Within PBEsol, TiWN2 [P-6m2] is found to have a min. optical phonon freq. at Γ (imag. as negative) of 227.3 cm⁻¹, a mean coefficient of linear thermal expansion at T = 300 K of 4.392 ppm/K, a linear thermal expansion coefficient perpendicular to the c axis at 300 K of 4.698 ppm/K, a CTE ∥ c at 300 K of 3.781 ppm/K, a Grüneisen parameter at 300 K of 1.473 and an isobaric heat capacity C_p at T = 300 K of 72.16 J/(mol K).